DFT results

formula, space group, theory, remark, result
Cd4GeSiO8, P3m1, SevenNet-l3i5 (machine-learned potential), -, volume of the unit cell 198.7 Å³; number of formula units Z 1
Ta-Nb-Co-Al compound TaNbCo4Al6, I4/mmm, r²SCAN+SOC, -, unit cell volume 311.8 Å³; number of formula units Z 2; volume per atom 12.99 Å³
AgAuSe (silver gold selenide), Cmcm, r2SCAN, -, unit cell volume (12 atoms) 285.6 Å³; volume per atom 23.80 Å³
La-Pt-Zn compound La5PtZn4, P4/mmm, PBEsol, -, unit cell volume (10 atoms) 248.4 Å³
NiMoN2 (nickel molybdenum nitride), P63/mmc, r2SCAN, -, unit cell volume 75.44 Å³; number of atoms in the cell 8; volume per atom 9.430 Å³
WVN2 (tungsten vanadium nitride), Pmma, r2SCAN, -, conventional cell volume 75.31 Å³; number of formula units Z 2
aluminum phosphide, P63/mmc, GFN1-xTB (tight binding), doubtful: it relaxed to a cell whose proportions differ from the given one's by over 8%, conventional cell volume (Z = 2) 117.3 Å³; volume per atom 29.32 Å³
RbZnSb (rubidium zinc antimonide), P63/mmc, r²SCAN+rVV10, -, unit cell volume 197.2 Å³; number of atoms in the cell 6